First-principles data

Compound & Space group & Functional & Result \\
\hline
N3Na3Os & Cmcm, No. 63 & r²SCAN & unit cell volume (28 atoms) 446.0 Å³ \\
C3Mo2SiTi2 & P63/mmc, No. 194 & SevenNet-0 (machine-learned potential) & unit cell volume 188.2 Å³; number of formula units Z 2 \\
CO2 & P42/mnm & LDA & unit cell volume 73.13 Å³; number of atoms in the cell 6; volume per atom 12.19 Å³ \\
RuPb2 & P4/mmm & GGA-PBEsol & cell volume 71.01 Å³; number of formula units Z 1 \\
In5N2P3 & Cm, No. 8 & PET-OMat-S (machine-learned potential) & cell volume V (Z = 2) 442.0 Å³ \\
LiBiSe2 & Fd-3m & r²SCAN+rVV10 & unit cell volume (64 atoms) 1530 Å³ \\
NaCl (sodium chloride) & - & r²SCAN & unit-cell volume 174.3 Å³; number of formula units Z 4 \\
NbVWZr & F-43m, No. 216 & r²SCAN & volume of the unit cell (Z = 4) 273.5 Å³; volume per atom 17.10 Å³ \\
LaPt3Zn2 & P6/mmm & r²SCAN & unit cell volume 107.8 Å³; number of formula units Z 1 \\
Ac2CuRbSe4 & Cmcm, No. 63 & r²SCAN & volume of the conventional unit cell 1021 Å³; number of formula units Z 4 \\
BiGaIn2S6 & P21/m, No. 11 & r²SCAN+rVV10 & unit cell volume (20 atoms) 466.0 Å³; volume per atom 23.30 Å³ \\
zabuyelite (Li2CO3) & C2/c & r²SCAN+rVV10 & conventional cell volume (24 atoms) 227.0 Å³ \\